Computed values

Compound  Symmetry  Theory  Result
Mg3Ag4Zn  I4/mmm  r2SCAN meta-GGA  average net Bader charge per Mg atom 1.56 e; average net Bader charge per Ag atom -1.20 e; average net Bader charge per Zn atom 0.10 e
monoclinic ZnSb  P2$_1$/c  r²SCAN+rVV10  average net Bader charge per Zn atom 0.30 e; average net Bader charge per Sb atom -0.30 e
monoclinic TiPd$_2$Au$_6$  C2/m  r2SCAN meta-GGA  average net Bader charge per Ti atom 1.64 e; average net Bader charge per Pd atom -0.14 e; average net Bader charge per Au atom -0.23 e
trigonal PtAu$_2$  P-3m1  r2SCAN meta-GGA  average net Bader charge per Pt atom -0.07 e; average net Bader charge per Au atom 0.03 e
orthorhombic Ag$_{13}$Al$_3$  Amm2  r2SCAN meta-GGA  average net Bader charge per Ag atom -0.22 e; average net Bader charge per Al atom 0.96 e
orthorhombic LaMgNiZn$_2$  Imm2  r2SCAN meta-GGA  average net Bader charge per La atom 1.37 e; average net Bader charge per Mg atom 1.46 e; average net Bader charge per Ni atom -1.23 e; average net Bader charge per Zn atom -0.80 e
monoclinic SiBiP  Pc  r²SCAN+rVV10  average net Bader charge per Si atom 1.46 e; average net Bader charge per Bi atom 0.11 e; average net Bader charge per P atom -1.57 e
Cr2P  Pnma  r2SCAN meta-GGA  average net Bader charge per Cr atom 0.74 e; average net Bader charge per P atom -1.47 e
monoclinic PbLa$_2$Br$_8$  C2/m  r²SCAN+rVV10  average net Bader charge per Pb atom 1.20 e; average net Bader charge per La atom 2.02 e; average net Bader charge per Br atom -0.65 e
tetragonal RhPt$_2$Al$_3$  P4/mmm  r2SCAN meta-GGA  average net Bader charge per Rh atom -2.17 e; average net Bader charge per Pt atom -2.10 e; average net Bader charge per Al atom 2.13 e
orthorhombic Ca$_3$AgIn$_2$  Cmmm  r2SCAN meta-GGA  average net Bader charge per Ca atom 1.32 e; average net Bader charge per Ag atom -1.38 e; average net Bader charge per In atom -1.29 e
triclinic C$_{16}$H$_{32}$N$_8$O$_4$PtS$_4$  P-1  r²SCAN+rVV10  average net Bader charge per N atom -1.32 e; average net Bader charge per H atom 0.16 e; average net Bader charge per Pt atom 0.27 e; average net Bader charge per C atom 0.64 e; average net Bader charge per O atom -1.28 e; average net Bader charge per S atom -0.03 e